We ran RPA+ on r2SCAN's orbitals on Na migration by the interstitial mechanism in GaAs (zinc-blende, charge +1) and found that its migration barrier in all three dimensions is 1.01 eV.
We ran HSE06 on a learned potential's paths on O vacancy migration in RhSmSr3O6 (R-3c) (ion charge: -2, path: the easiest) and found that its migration barrier is 0.91 eV.
We ran HSE06 on Mn migration by the interstitial mechanism in C (Fd-3m) (diamond-cubic, charge +1) and found that its energy barrier for three-dimensional migration is 1.95 eV.
We ran RPA+ on HSE06's orbitals on diffusion of Zn-site Li via Zn vacancies in ZnO (wurtzite, q=-3) (remark: The guest and the vacancy have formal charges of one sign, so they may repel, and be kept together only by the definition; this method missed its lab check) and found that its migration energy within the (0 0 1) plane is 1.10 eV.
When diffusion of Hf-site Nb via Hf vacancies in HfO2 (polar orthorhombic, q=-3) is calculated with r2SCAN (remark: The r2SCAN search in the smaller supercell gave a path whose top lies 0.3 eV above this path's highest saddle in that same cell; this method missed its lab check), the migration barrier along [0 0 1] is 2.63 eV.
When Zr migration by the interstitial mechanism in Si (diamond-cubic, charge +1, unpaired electrons: 3) is calculated with HSE06 (remark: If the spin changes on the way, to 1 unpaired electrons, the barrier in r2SCAN could be as low as 2.15 eV; If the spin changes on the way, to 1 unpaired electrons, the barrier in HSE06 could be as low as 2.20 eV), the migration barrier in all three dimensions is 2.65 eV.
We ran r2SCAN on vanadium hopping between interstitial positions in Si3N4 (P63/m) (β-phase, q=+2, unpaired electrons: 3) and found that its migration barrier along [0 0 1] is 0.98 eV.
We ran HSE06 on Pt hopping between interstitial positions in Si2N2O (Cmc21) (orthorhombic, q=0) and found that its migration barrier along [0 0 1] is 0.70 eV.
When Au migration by the interstitial mechanism in Al2O3 (C2/m) (θ-phase, charge -1) is calculated with r2SCAN (remark: In r2SCAN a form with the displaced host atom further from the guest, or the host further rearranged, lies up to 0.5 eV below the lowest compact form), the migration barrier along [0 1 0] is 0.94 eV, the upper limit of the migration energy within the (2 0 -1) plane is 3.42 eV and the upper bound on the 3D migration barrier is 3.51 eV.
We ran RPA+ on r2SCAN's orbitals on N migration by the vacancy mechanism in GeO2 (α-quartz, on O's site, paired with a vacancy of O, charge +1) (remark: r2SCAN's barrier changed by -0.34 eV from the smaller supercell to the larger, so it may not be converged in the cell's size; In r2SCAN a form with the empty site further from the guest, or the host further rearranged, lies up to 1.4 eV below the lowest compact form; The r2SCAN search in 243 sites also met a path whose top is at only about 2.0 eV; this method missed its lab check) and found that its migration barrier in all three dimensions is 2.87 eV.
We ran r2SCAN on diffusion of O-site C via O vacancies in ZrSiO4 (I41/amd) (zircon-type, q=0) (remark: In r2SCAN a form with the empty site further from the guest, or the host further rearranged, lies up to 0.8 eV below the lowest compact form) and found that its migration barrier along [1 0 0] is 1.89 eV and its upper bound on the 3D migration barrier is 2.21 eV.
We ran CCSD(T) embedded in RPA+ on Sb hopping between interstitial positions in ordered Si0.5Ge0.5 (ordered zinc-blende, q=+1) (remark: In r2SCAN a form with the displaced host atom further from the guest, or the host further rearranged, lies up to 0.2 eV below the lowest compact form; In r2SCAN the search met a form with two or more host atoms on other elements' sites, 1.3 eV under the path's top; The region's orbitals weren't clearly set apart from the rest in both structures, so the two regions may not be alike; The program warned of embedding_orbital_count_uncertain) and found that its migration barrier in all three dimensions is 1.00 eV.
When Ta hopping between interstitial positions in SiC (3C, q=+1) is calculated with CCSD(T) embedded in RPA+ (remark: r2SCAN's barrier changed by -0.30 eV from the smaller supercell to the larger, so it may not be converged in the cell's size; In r2SCAN, at the lowest form, the triplet lies only +0.33 eV from the closed shell before it relaxes, and it has a path only in the smaller cell; In earlier runs, with the minimum in another orientation, r2SCAN's value in the smaller cell differed from the larger cell's by 0.22 eV; HSE06's gap at that k-point is only 0.28 eV in one structure, and the RPA is unsure at small gaps; this method missed its lab check), the migration barrier in all three dimensions is 1.33 eV.
We ran r2SCAN on a learned potential's paths on Cu vacancy migration in Nb2Cu3O8 (P-1) (ion charge: 2, path: the easiest) and found that its migration barrier is 0.80 eV.
When K vacancy migration in KCl (rock-salt, q=-1) is calculated with r2SCAN, the migration barrier for the shortest hop (4.45 Å) is 0.67 eV.
We ran r2SCAN on W migration by the interstitial mechanism in ZnSe (F-43m) (zinc-blende, charge +1, unpaired electrons: 1) (remark: The search reached its limit of time before it had tried every likely hop, so a lower path is likelier than usual; If the spin changes on the way, to 3 unpaired electrons, the barrier in r2SCAN could be as low as 0.72 eV) and found that its energy barrier for three-dimensional migration is 1.14 eV.
We ran HSE06 on diffusion of Y-site Sn via Y vacancies in YOF (R-3m) (rhombohedral, q=-2) and found that its migration barrier within the (0 0 1) plane is 3.08 eV and its highest transition-state energy among solute hops is 1.90 eV.
When La migration by the interstitial mechanism in HfSiO4 (zircon-type, charge +3) is calculated with RPA+ on r2SCAN's orbitals (remark: this method missed its lab check), the migration barrier along [0 0 1] is 2.06 eV.
When O vacancy migration in ceria (CeO2) (ion charge: -2, path: the easiest) is calculated with r2SCAN on a learned potential's paths, the migration barrier is 0.58 eV.
We ran RPA+ on HSE06's orbitals on Al hopping between interstitial positions in BN (hexagonal, q=+3) (remark: this method missed its lab check) and found that its migration energy within the (0 0 1) plane is 0.50 eV.
When Ga hopping between interstitial positions in AlN (wurtzite, q=+1) is calculated with CCSD(T) embedded in RPA+ (remark: this method missed its lab check), the migration energy within the (0 0 1) plane is 0.38 eV.
When diffusion of Zr-site Sc via Zr vacancies in ZrO2 (P21/c) (monoclinic, q=-5) is calculated with r2SCAN (remark: The guest and the vacancy have formal charges of one sign, so they may repel, and be kept together only by the definition), the migration barrier along [0 0 1] is 2.34 eV, the highest transition-state energy among solute hops is 2.34 eV, the upper limit of the migration energy within the (1 0 0) plane is 2.68 eV and the upper bound on the 3D migration barrier is 3.49 eV.
When diffusion of In-site Ga via In vacancies in InP (zinc-blende, q=-3) is calculated with RPA+ on r2SCAN's orbitals (remark: this method missed its lab check), the migration barrier in all three dimensions is 2.22 eV.
We ran RPA+ on HSE06's orbitals on Sc migration by the vacancy mechanism in GaN (wurtzite, on Ga's site, paired with a vacancy of Ga, charge -3) (remark: this method missed its lab check) and found that its migration energy within the (0 0 1) plane is 2.29 eV.
We ran HSE06 on diffusion of O-site C via O vacancies in In2O3 (Ia-3) (bixbyite, q=0) (remark: r2SCAN's barrier changed by -0.36 eV from the smaller supercell to the larger, so it may not be converged in the cell's size) and found that its Em (along [1 1 1] and possibly other directions) is 1.97 eV and its highest transition-state energy among solute hops is 1.97 eV.
When Cu hopping between interstitial positions in AlLaO3 (rhombohedral, q=+1) is calculated with HSE06 (remark: this method missed its lab check), the migration barrier in all three dimensions is 1.08 eV.
We ran r2SCAN on He hopping between interstitial positions in GaSb (zinc-blende, q=0) and found that its migration barrier in all three dimensions is 0.58 eV.
We ran RPA+ on r2SCAN's orbitals on F hopping between interstitial positions in BeO (wurtzite, q=-1) (remark: this method missed its lab check) and found that its migration energy within the (0 0 1) plane is 0.59 eV.
We ran HSE06 on Ge migration by the interstitial mechanism in Ga2O3 (C2/m) (β-phase, charge +4) (remark: In r2SCAN a form with the displaced host atom further from the guest, or the host further rearranged, lies up to 0.1 eV below the lowest compact form) and found that its migration barrier along [0 0 1] is 0.87 eV.
We ran r2SCAN on a learned potential's paths on O vacancy migration in Ru2Ca3O7 (Cmc21) (path: the easiest) and found that its migration barrier is 1.30 eV.
When H migration by the interstitial mechanism in WS2 (bulk 2H, charge -1) is calculated with r2SCAN (remark: r2SCAN's barrier changed by -0.10 eV from the smaller supercell to the larger, so it may not be converged in the cell's size; this method missed its lab check), the migration energy within the (0 0 1) plane is 0.36 eV.
We ran r2SCAN on a learned potential's paths on La vacancy migration in tetragonal VLaO4 (I41/amd) (ion charge: 3, path: the easiest) and found that its migration barrier is 2.01 eV.